DFT results

HSE predicts that MgGaAlTe4 in #82 has a calculated band gap of 2.2 eV.
r2SCAN+rVV10 predicts that GdSeI in #59 has an interlayer sliding barrier of 4.97 meV/Å² and an interlayer sliding barrier (at the harder gap if there are two) of 4.97 meV/Å².
r²SCAN gives the (1-11) face of Zr3(AsO4)4(O2)2 in #2 (top layer O, then 2 O (out of 3 O), O (out of 3 O) and As, from the bulk band edges) a surface IP of 8.4 eV.
HSE predicts that Ba4MgTeO8 in #65 has a calculated direct band gap of 3.96 eV.
r2SCAN shifted to the HSE06 gap gives BaZrNb2O8 in #164 a long-wavelength index of refraction of 1.85, an ion-clamped dielectric constant of 3.42, a refractive index at a wavelength of 589 nm of 1.88, a Δn(λ → ∞) of 0.073, a 589 nm birefringence of 0.076 and a V-number of 35.
r²SCAN predicts that Zn2GeAs3 in #9 has a principal component of the electric field gradient at the germanium site of -2.27 ×10²¹ V/m², an asymmetry parameter of the electric field gradient at Ge of 0.98, a modulus of the germanium nuclear quadrupole coupling e²Qq/h of 10.7 MHz and a highest Ge NQR frequency of 1.64 MHz.
r²SCAN gives NaRhSi2O6 in #15 a CBM effective mass of 2.00 m0.
WC gives KRb2TlCl6 in #148 a lowest optical phonon frequency at Γ (imaginary shown as negative) of 50.80 1/cm.